DFT results

SrZn2Ge2 [P4/nmm] by r2SCAN -> main component V_zz of the EFG tensor at Sr 2.05 ×10²¹ V/m², quadrupole asymmetry parameter for strontium 0.00, absolute value of eQV_zz/h at the strontium nucleus 15.1 MHz, highest NQR transition frequency for Sr 2.52 MHz
Y2Pd2Ge [C2/c] by r2SCAN -> resistivity × MFP, worst axis 55.4 ×10⁻¹⁶ Ω m²
Y2B5 [P21/c] by r2SCAN -> bare intraband plasma frequency ħω_p 2.16 eV, smallest principal value of unscreened ħω_p 1.97 eV, lowest-energy plasmon 17.80 eV, absorptance averaged over the solar spectrum in the opaque limit 52 %, daylight transmission at 10 nm thickness 34 %, hyperbolic window width 0.00 eV
normal spinel Mg2TiO4, substitutional nitrogen on the oxygen site (NO), at the defect's most favorable μ limit by r2SCAN with HSE06 band edges -> defect formation energy ΔH_D,q (q = 0, E_F = E_V) 2.86 eV, defect formation energy ΔH_D,q (q = -1, E_F = E_V) 5.68 eV
Hf6NiSn2 [P-62m] by r2SCAN -> modulus of rigidity 68.6 GPa, modulus of elasticity in tension 175 GPa, Poisson's ratio 0.27, calculated density 12.2 g/cm^3, bulk modulus −V(∂P/∂V) 129 GPa, universal anisotropic index 0.67
Mg2Zn3SeS4 [I-4m2] by r2SCAN -> basal-plane hole effective mass 1.2 m_0, hole effective mass along c 2.0 m_0
GaAs (111)B (F-43m)/La2O2Se (0001) (P-3m1) interface by r2SCAN+rVV10 -> work per unit area to separate the interface into two free surfaces 0.980 J m-2, shortest distance across the interface 1.82 Å, dipole potential step across the interface 0.965 eV
SrAu2Cu [R-3m], Ni substituting for Cu, 1 in 8 by r2SCAN -> electronic DOS in a window of about ±0.4 eV centered on the Fermi energy 0.333 states/eV per atom